DFT results

1. BaUO4 in Pbcm: r2SCAN meta-GGA ε(0) 15.2
2. Ti₄Cr₂Ge₅ in No. 72, neutral titanium monovacancy (V_Ti), Ti-rich chemical potentials, position 8j, (x, y, z) = (0.24, 0.44, 0): r2SCAN meta-GGA formation energy of the unrelaxed defect 2.48 eV, change in total magnetization 0.0 μB
3. CuAu3Ge in P21/m: r2SCAN meta-GGA average volume of copper atoms by Bader partitioning 11.6 Å3, average volume of gold atoms by Bader partitioning 18.7 Å3, average volume of germanium atoms by Bader partitioning 14.9 Å3
4. Mg₂MnSe₃ in No. 44, uud spin arrangement: HSE06 hybrid DFT net spin moment 0.28 μB per atom